enargite-type Cu<sub>3</sub>PS<sub>4</sub> / r2SCAN / powder SHG coefficient 12.6 pm/V / d<sub>max</sub> for E(2ω) ∥ E(ω) 27.1 pm/V / Miller's delta 0.028 pm/V
BaSrZn<sub>2</sub>O<sub>2</sub>Se<sub>2</sub> (space group P3m1, #156) / r2SCAN / powder SHG coefficient 2.63 pm/V / d<sub>max</sub> for E(2ω) ∥ E(ω) 5.42 pm/V / Miller's delta 0.045 pm/V